Computed values

Ti₃Ag₂ (No. 139) by r²SCAN → conventional cell volume (10 atoms) 171.4 Å³
demicheleite-(I) (BiSI) (Pnma) by vdW-DF-cx → conventional cell volume 357.1 Å³, number of atoms in the cell 12